First-principles data

We ran r2SCAN on Y2TeSe2 (space group Immm) (temperature: 600, carriers: holes, doping: 19) and found that its μ_h (AMSET, 600 K, second-best axis) is 12 cm2/V·s, its relative contribution of polar optical phonons to hole scattering in the pure crystal at 600 K is 97 %, its intrinsic hole–polar-phonon scattering rate at 600 K is 269.7 per ps, its μ_p from AMSET at 600 K and 10¹⁹ holes/cm³ is 9 cm2/V·s, its AMSET electrical conductivity at 600 K for a hole concentration of 10¹⁹ cm⁻³ is 14 S/cm and its p-type PF_max (AMSET, best axis, 600 K) is 10.0 μW/(cm K²).